DFT results

crystal; symmetry; functional; remark; result
VTiH3; Pmm2, no. 25; r2SCAN meta-GGA; -; "volume of the unit cell 77.00 Å³; number of formula units Z 2"
TaBa3N3Cl2; P6_3cm, no. 185; r2SCAN meta-GGA; -; "unit cell volume 1261 Å³; number of formula units Z 6"
NiPt2Fe; P4/mmm, no. 123; GGA-PBEsol; -; "cell volume (Z = 1) 52.78 Å³; volume per atom 13.19 Å³"
BaI4; P2_1/c, no. 14; r2SCAN+rVV10; -; "volume of the conventional unit cell (20 atoms) 870.4 Å³; volume per atom 43.52 Å³"
In3CuK2Se6; C2/c, no. 15; r2SCAN meta-GGA; -; "unit cell volume 2827 Å³; number of formula units Z 8"
Ni4Pd3Pt; I4/mmm, no. 139; EAM (force field); -; "unit cell volume 206.8 Å³; number of formula units Z 2"
Ti2CaBaO6; Imm2, no. 44; rigid-ion Morse (force field); doubtful; "cell volume 243.1 Å³; number of formula units Z 2"
V5MnO6; Pmm2, no. 25; r2SCAN+U; -; "cell volume V (Z = 1) 121.9 Å³; volume per atom 10.16 Å³"
Cd2Tl3Cl7; I4/mmm, no. 139; vdW-DF2; -; "volume of the unit cell (24 atoms) 760.0 Å³; volume per atom 31.67 Å³"
CrTi3CN3; Cm, no. 8; PET-OMat-S (machine-learned potential); -; "cell volume V 152.3 Å³; number of atoms in the cell 16; volume per atom 9.516 Å³"
RhGe2; Fm-3m; GGA-PBEsol; -; "cell volume V (Z = 4) 202.2 Å³; volume per atom 16.85 Å³"
β-MgCl2; P-3m1; PBEsol+D3; -; "unit-cell volume (Z = 1) 64.67 Å³; volume per atom 21.56 Å³"
Ba8CuGa2; C2/m; r2SCAN+SOC; -; "volume of the conventional unit cell 941.5 Å³; number of formula units Z 2; volume per atom 42.79 Å³"
Sn2InCsTe6; P-31m, no. 162; r2SCAN+rVV10; -; "unit cell volume 420.4 Å³; number of atoms in the cell 10"
orthorhombic tridymite (silica); C222_1, no. 20; r2SCAN-L; -; unit cell volume (24 atoms) 349.4 Å³
brannerite-type zinc metavanadate; -; r2SCAN meta-GGA; -; "unit cell volume 200.5 Å³; number of atoms in the cell 18"
Al2InBP4; R3m, no. 160; GFN1-xTB (tight binding); -; unit cell volume (hexagonal axes, Z = 3) 488.6 Å³
BaMg5P4; P-3m1; SG4; -; "cell volume V 215.9 Å³; number of formula units Z 1"
Pu3BaCs2O12; P-1, no. 2; r2SCAN+U; -; cell volume (Z = 1) 326.3 Å³
Nb3RbS6; P-62m, no. 189; r2SCAN+rVV10; -; "conventional cell volume 245.2 Å³; number of atoms in the cell 10"
Nb4BPS2; P-3m1; SevenNet-l3i5 (machine-learned potential); -; volume of the conventional unit cell (8 atoms) 122.3 Å³
Y4Al3GaO12; P-1; OFR2; -; "volume of the unit cell 206.8 Å³; number of atoms in the cell 20"
WTaS; P4/nmm, no. 129; r2SCAN meta-GGA; -; "volume of the unit cell (Z = 2) 102.7 Å³; volume per atom 17.11 Å³"
Ni2PtCoAl8; C2/m, no. 12; r2SCAN meta-GGA; -; cell volume (Z = 2) 325.4 Å³
CuRuAl12; R-3; r2SCAN meta-GGA; -; "unit cell volume (hexagonal axes) 632.7 Å³; number of formula units Z 3; volume per atom 15.07 Å³"
Y2Ti3O9; Pnma; r2SCAN meta-GGA; -; "unit cell volume 656.3 Å³; number of atoms in the cell 56"
Li2HF; P-3m1; r2SCAN meta-GGA; -; "unit cell volume 74.88 Å³; number of atoms in the cell 8"
TlSO3Cl; P-3m1, no. 164; r2SCAN meta-GGA; -; unit cell volume (12 atoms) 308.6 Å³
InGeTe2; Imma, no. 74; r2SCAN meta-GGA; -; "unit cell volume 909.8 Å³; number of atoms in the cell 32"
Ga2BaB2S7; R32, no. 155; HSE06 hybrid DFT; -; "unit cell volume (hexagonal axes) 1015 Å³; number of atoms in the cell 36; volume per atom 28.19 Å³"
tetragonal tungsten trioxide; P4/ncc, no. 130; PET-OMat-S (machine-learned potential); -; unit-cell volume (Z = 4) 229.4 Å³
m-Ni4B3; -; PET-OMat-S (machine-learned potential); -; "unit cell volume 237.0 Å³; number of formula units Z 4"